Calculated properties

crystal  symmetry  functional  average frequency weighted by the Ca partial VDOS [cm-1]  average frequency weighted by the La partial VDOS [cm-1]  average frequency weighted by the As partial VDOS [cm-1]  average frequency weighted by the Se partial VDOS [cm-1]
As1 Ca1 La1 Se1  No. 160  r2SCAN+rVV10  168  112  147  122